crystal; space group; theory; computed band gap [eV]
rhombohedral Ag₂TaVO₆ (silver tantalum vanadium oxide); R3; r²SCAN; 1.6
BaCaRh2H6; P4/mmm; r²SCAN; 0.0